Calculated properties

Compound  Space group  Method  Vibrational free energy (50 K) [meV/atom]  Vibrational free energy (100 K) [meV/atom]  Vibrational free energy (200 K) [meV/atom]  Vibrational free energy (298 K) [meV/atom]  Vibrational free energy (600 K) [meV/atom]  Vibrational free energy (1000 K) [meV/atom]
ordered Ga₀.₂₅Al₀.₇₅N  #6  DFT (r2SCAN)  94  93  89  80  23  -106
Ba₃Te₂S  #164  r2SCAN+rVV10  17  9  -22  -64  -239  -530
Nd₂MgSnO₆  #14  DFT (r2SCAN)  61  60  50  33  -57  -232
SrPtSbO₆  #149  DFT (r2SCAN)  64  62  52  33  -59  -236
BaAg₂MnS₄  #23  DFT (r2SCAN)  27  21  -4  -39  -191  -452
C₁₆H₂₀CaO₁₂P₂  #2  r2SCAN+rVV10  198  197  191  182  135  33
NiGeTeO₆  #163  r2SCAN+U  78  77  71  58  -15  -166
thortveitite (Sc₂Si₂O₇)  -  DFT (r2SCAN)  89  88  82  70  2  -140
CaVF₅  #15  r2SCAN+U  52  50  38  17  -86  -280
12R-Cs₂NaCrF₆  -  r2SCAN+U  42  38  21  -5  -128  -348
Ba3MgIr2O9  P63/mmc  DFT (r2SCAN)  56  53  41  21  -80  -270
Mg₈Mn₃O₁₁  #166  r2SCAN+U  67  67  61  48  -28  -184